DFT results

Al0.9Si0.1O1.55 on a Ge substrate / r2SCAN with hybrid band edges (remark: a learned potential made the glass; this method failed its lab check) / conduction band offset ΔEc (positive if lower in Ge) 2.883 eV / valence band offset ΔEv (positive if lower in Al0.9Si0.1O1.55) 3.999 eV
LuMn2Sn2 (I4/mmm) / rev-vdW-DF2 (remark: not the ground state) / magnetic moment per atom 0.00 μB/atom
CuZn2SeO6 (C2/c) / r2SCAN+U / abs(CQ) for Zn 10.6 MHz / position of the highest-frequency peak in the zinc NQR spectrum 2.97 MHz / principal component of the electric field gradient at the selenium site 0.70 ×10²¹ V/m² / EFG asymmetry (Se) 0.27
NiW8 (I4/mmm), on the lattice of TiW8 / SG4 / near-Fermi-level density of states (DOS, window half-width ≈ 0.2 eV) 0.837 states/eV per atom
Pt2PdSb (P4/mmm) / r2SCAN / principal component of the electric field gradient at the palladium site -10.8 ×10²¹ V/m² / EFG asymmetry (Pd) 0.00 / abs(CQ) for Pd 173 MHz / position of the highest-frequency peak in the palladium NQR spectrum 51.8 MHz / principal component of the electric field gradient at the antimony site -1.51 ×10²¹ V/m² / EFG asymmetry (Sb) 0.00
C10H8BrN3O2 (P-1) / HSE06 / theoretical lowest direct bandgap 3.40 eV / theoretical band gap with SOC 3.35 eV
SrZn11 (I41/amd), (110) surface, ending in half a plane of SrZn over 2 Zn / r2SCAN / surface relaxation Δz of the outer Sr atoms (relative to the slab center, outward positive) -0.02 angstrom / surface relaxation Δz of the outer Zn atoms (relative to the slab center, outward positive) -0.28 angstrom
Sr2Sn (Pnma), holes / HSE06 + SOC / absolute Seebeck coefficient S(T = 600 K) at doping level N = 1e+18 cm⁻³ 500 uV/K / absolute Seebeck coefficient S(T = 600 K) at doping level N = 1e+19 cm⁻³ 336 uV/K / absolute Seebeck coefficient S(T = 600 K) at doping level N = 1e+20 cm⁻³ 158 uV/K / absolute Seebeck coefficient S(T = 600 K) at doping level N = 1e+21 cm⁻³ 41 uV/K
Sr3P14 (P21/c), C on P's site, site 4e at 0.25 0.0 0.68 / r2SCAN with HSE06 band edges / luminescence band width at 300 K for capture of an electron by the defect with charge 0 0.40 eV
Ag40SnSi7O32 (Cm) / r2SCANh / theoretical band-gap energy 1.47 eV
CuSnAsTe (R3m) / PET-OMAD-S (machine-learned potential) / wavenumber of the lowest-lying optical phonon at the Brillouin zone centre (negative if imaginary) 32.01 cm^-1
La6RhAu2 (P21/c) / r2SCAN / DOS at EF 0.98 per eV per atom
SrRuF6 (R-3m) / r2SCAN shifted to the HSE06 gap / refractive index extrapolated to infinite wavelength 1.66 / optical permittivity ε_opt 2.75 / index of refraction at 589 nm 1.69 / Δn (long-wavelength limit) 0.054 / birefringence at 589 nm 0.053 / direct optical absorption onset E_onset at 1 μm⁻¹ 2.58 eV
rhombohedral LaFeO3 (R-3c) / r2SCAN / ⟨μ_spin(Fe)⟩ including induced moments 4.7 μB
K2NaAlSb2 (Ibam) / r2SCAN+rVV10 / electron density-of-states effective mass 1.0 m_0 / NC (300 K) 2.5e+19 cm^-3 / energy separation between the two lowest conduction bands 0.95 eV / effective mass (holes) 1.8 m_0 / mh* (DOS) 4.5 m_0 / effective density of states in the valence band at 300 K 2.4e+20 cm^-3
Y7Rh3 (P63mc) / r2SCAN / enthalpy of formation -0.61 eV/atom
KYCu2O4 (P4/mmm) / r2SCAN / E above hull 6 meV/atom / crystal binding energy relative to isolated atoms 4.91 eV/atom / theoretical density 5.09 g/cm3
CmAt3 (R-3) / r2SCAN+rVV10 / mh (∥ ab) 2.0 m_0 / c-axis hole mass mh,c 0.50 m_0
ScPd5Se (P4/mmm) / r2SCAN (remark: metallic, and in good metals electrons carry most of the heat) / Pugh ratio (K/G) 2.99 / longitudinal speed of sound 4.66 km/s / transverse sound velocity 2.24 km/s / average sound speed v_avg 2.52 km/s / Debye temperature θD 295 K / minimal lattice thermal conductivity (k_min) 0.79 W/m-K
PtAl4B (I41/amd) / r2SCAN / N(EF) including spin-orbit coupling 0.29 per eV per atom / cohesive energy including spin-orbit coupling 4.77 eV/atom
YBiSe3 (R3m) / r2SCAN+rVV10 / electron density-of-states effective mass 0.42 m_0 / NC (300 K) 6.9e+18 cm^-3 / energy separation between the two lowest conduction bands 0.83 eV / effective mass (holes) 0.82 m_0 / mh* (DOS) 1.3 m_0 / effective density of states in the valence band at 300 K 3.9e+19 cm^-3
MgHgZn2Te4 (Amm2), +2% biaxial strain in the (010) plane / LDA / theoretical band-gap energy 0.21 eV
Li5MgAlSi (R3m) / r2SCAN / theoretical density 1.43 g/cm3 / crystal binding energy relative to isolated atoms 2.40 eV/atom / density of states at the Fermi level 0.27 per eV per atom
Cu2ZnGeTe4 (I-4), missing Zn atom, in the growth that favours it most / r2SCAN+rVV10 with HSE06 band edges / formation energy E_f of the defect with charge 0 for a Fermi level at the top of the valence band 0.96 eV / formation energy E_f of the defect with charge -1 for a Fermi level at the top of the valence band 0.98 eV / formation energy E_f of the defect with charge -2 for a Fermi level at the top of the valence band 1.07 eV